* Fe$_{2}$CoNi$_{3}$ (C2, monoclinic): MEAM (force field) incompressibility 191 GPa
* TiAl$_{2}$Ru$_{3}$ (P4/mmm, tetragonal): DFT (PBEsol) wavenumber of the lowest-lying optical phonon at the Brillouin zone centre (negative if imaginary) 121.4 1/cm
* YCoNiP2 (I-4m2): r2SCAN meta-GGA formation energy from the elements -1.0 eV per atom
* Ag$_{2}$CuIn (P$\bar{6}$m2, hexagonal): r2SCAN meta-GGA average DOS within approximately ±0.2 eV of the Fermi level 0.257 states/eV per atom, average v$_{F}$ 11.07 10⁵ m/s, direction-averaged Drude plasma frequency 7.587 eV, intraband plasma energy for polarisation parallel to the basal plane 7.294 eV, unscreened plasma frequency along c 8.142 eV, direction-averaged ρλ 10.62 10⁻¹⁶ Ω m²